DFT results

When MnCaGe (P4/nmm, tetragonal) is calculated with DFT (r2SCAN), the thermal expansion at 300 K (a) is 14.6 ppm/K, the thermal expansion at 300 K (b) is 14.6 ppm/K and the thermal expansion at 300 K (c) is 13.1 ppm/K.
When epsilon-nickel nitride is calculated with DFT (r2SCAN), the thermal expansion at 300 K (a) is 9.2 ppm/K, the thermal expansion at 300 K (b) is 9.2 ppm/K and the thermal expansion at 300 K (c) is 10.8 ppm/K. In the lab, Ni3N (hexagonal, P6322) shows a linear thermal expansion coefficient of 13 10⁻⁶/K.
When Na2PtH4 (I4/mmm) is calculated with DFT (r2SCAN), the thermal expansion at 300 K (a) is 36.0 ppm/K, the thermal expansion at 300 K (b) is 36.0 ppm/K and the thermal expansion at 300 K (c) is 50.0 ppm/K.
When 3R-RhAgO2 is calculated with DFT (r2SCAN), the thermal expansion at 300 K (a) is 6.7 ppm/K, the thermal expansion at 300 K (b) is 6.7 ppm/K and the thermal expansion at 300 K (c) is 5.3 ppm/K.